| Formula | Symmetry | Theory | Largest sphere-integrated spin magnetic moment [μB] |
|---|---|---|---|
| CaNiP2O7 | P-1 | r2SCAN+U | 1.74 |